[DFT-r2SCAN] Mg₂PtCu in I4̄m2: nearest neighbours (Mg–Cu) = 2.72 Å, nearest neighbours (Mg–Pt) = 2.72 Å
[r2SCAN+rVV10] Al(NH₃)₂Br₃ in C2/m: nearest neighbours (N–H) = 1.02 Å, nearest neighbours (Al–N) = 1.97 Å, nearest neighbours (Al–Br) = 2.47 Å
[DFT-r2SCAN] La₆In₅Sn in Immm: nearest neighbours (La–In) = 3.38 Å, nearest neighbours (La–Sn) = 3.38 Å
[r2SCAN+rVV10] Sb(SO4)2 in P-3m1: nearest neighbours (S–O) = 1.42 Å, nearest neighbours (Sb–O) = 2.08 Å
[DFT-r2SCAN] TiV₃Ru₄ in Pmmm: nearest neighbours (V–Ru) = 2.58 Å, nearest neighbours (Ti–Ru) = 2.61 Å
[DFT-r2SCAN] Ca₃Cu₄Si₄ in Immm: nearest neighbours (Si–Si) = 2.37 Å, nearest neighbours (Cu–Si) = 2.48 Å, nearest neighbours (Ca–Si) = 2.94 Å
[DFT-r2SCAN] Co₃Zn₂Ge₂ in R3̄m: nearest neighbours (Co–Ge) = 2.31 Å, nearest neighbours (Co–Zn) = 2.50 Å
[DFT-r2SCAN] Cs₃KCd₂Pb₂ in Pm: nearest neighbours (Cd–Pb) = 2.84 Å, nearest neighbours (K–Pb) = 3.92 Å, nearest neighbours (Cs–Pb) = 3.93 Å, nearest neighbours (Cs–K) = 4.02 Å, nearest neighbours (Cs–Cs) = 4.05 Å
[r2SCAN+rVV10] RbSb₃Se₅ in Pnma: nearest neighbours (Sb–Se) = 2.68 Å, nearest neighbours (Rb–Se) = 3.45 Å
[r2SCAN+rVV10] CdIn2Te4 in I-42m: nearest neighbours (In–Te) = 2.81 Å, nearest neighbours (Cd–Te) = 2.83 Å
[r2SCAN+rVV10] BaAu₂SnTe₄ in I222: nearest neighbours (Au–Te) = 2.61 Å, nearest neighbours (Sn–Te) = 2.78 Å, nearest neighbours (Ba–Te) = 3.61 Å
[DFT-r2SCAN] YTiBO₅ in C2/c: nearest neighbours (B–O) = 1.49 Å, nearest neighbours (Ti–O) = 1.83 Å, nearest neighbours (Y–O) = 2.17 Å
[r2SCAN+rVV10] Rb2Cd2Te2Se in C2/m: nearest neighbours (Cd–Se) = 2.59 Å, nearest neighbours (Cd–Te) = 2.86 Å, nearest neighbours (Rb–Se) = 3.34 Å
[DFT-r2SCAN] Yb₅Co₄Ge₁₀ in P4/mbm: nearest neighbours (Co–Ge) = 2.32 Å, nearest neighbours (Yb–Ge) = 2.83 Å
[r2SCAN+rVV10] Ba₂CdThTe₅ in Cmc2₁: nearest neighbours (Cd–Te) = 2.74 Å, nearest neighbours (Th–Te) = 3.08 Å, nearest neighbours (Ba–Te) = 3.43 Å
[DFT-r2SCAN] Ca₂AgGa₂ in C2/m: nearest neighbours (Ga–Ga) = 2.50 Å, nearest neighbours (Ag–Ga) = 2.65 Å, nearest neighbours (Ca–Ga) = 3.13 Å, nearest neighbours (Ca–Ag) = 3.15 Å
[r2SCAN+rVV10] 4Hc-tantalum diselenide: nearest neighbours (Ta–Se) = 2.60 Å
[DFT-r2SCAN] La₂Pd₃CuAl₄ in P4̄m2: nearest neighbours (Cu–Al) = 2.51 Å, nearest neighbours (Pd–Al) = 2.51 Å, nearest neighbours (La–Pd) = 3.29 Å
[r2SCAN+rVV10] Ca₄As₃ in I4̄3d: nearest neighbours (Ca–As) = 2.96 Å
[r2SCAN+U] MgNiPtO₄ in Imma: nearest neighbours (Mg–O) = 1.96 Å, nearest neighbours (Pt–O) = 2.02 Å, nearest neighbours (Ni–O) = 2.05 Å
[r2SCAN+U] K₂VH₂F₈ in P2₁/c: nearest neighbours (H–F) = 0.97 Å, nearest neighbours (V–F) = 1.82 Å, nearest neighbours (K–F) = 2.67 Å
[DFT-r2SCAN] CrRuGa in I4mm: nearest neighbours (Ru–Ga) = 2.58 Å, nearest neighbours (Cr–Ru) = 2.61 Å
[DFT-r2SCAN] Ca₃Cu in P4/mmm: nearest neighbours (Ca–Cu) = 3.09 Å, nearest neighbours (Ca–Ca) = 3.41 Å
[DFT-r2SCAN] Na₂HgPb in F4̄3m: nearest neighbours (Na–Hg) = 3.19 Å, nearest neighbours (Na–Na) = 3.19 Å, nearest neighbours (Na–Pb) = 3.19 Å
[DFT-r2SCAN] V₃MnAl₂ in P4mm: nearest neighbours (V–V) = 2.54 Å, nearest neighbours (V–Mn) = 2.56 Å, nearest neighbours (V–Al) = 2.69 Å
[r2SCAN+rVV10] KNa₂TaS₄ in Pmn2₁: nearest neighbours (Ta–S) = 2.27 Å, nearest neighbours (Na–S) = 2.71 Å, nearest neighbours (K–S) = 3.10 Å
[DFT-r2SCAN] Ra₂AmB₆O₁₂ in R3̄: nearest neighbours (B–O) = 1.32 Å, nearest neighbours (Am–O) = 2.52 Å, nearest neighbours (Ra–O) = 2.87 Å
[r2SCAN+rVV10] LaAmI₄ in C2/c: nearest neighbours (Am–I) = 3.28 Å, nearest neighbours (La–I) = 3.29 Å
[r2SCAN+U] La3VO5(OH)3 in P21/m: nearest neighbours (O–H) = 0.96 Å, nearest neighbours (V–O) = 1.70 Å, nearest neighbours (La–O) = 2.38 Å
[r2SCAN+rVV10] GaHI₄ in P1̄: nearest neighbours (H–I) = 1.84 Å, nearest neighbours (Ga–I) = 2.50 Å
[r2SCAN+rVV10] Fe₂TaTe₃ in P2₁/m: nearest neighbours (Fe–Fe) = 2.37 Å, nearest neighbours (Fe–Te) = 2.63 Å, nearest neighbours (Ta–Te) = 2.74 Å
[r2SCAN+rVV10] Sb₂Se in P3̄m1: nearest neighbours (Sb–Se) = 2.83 Å, nearest neighbours (Sb–Sb) = 2.88 Å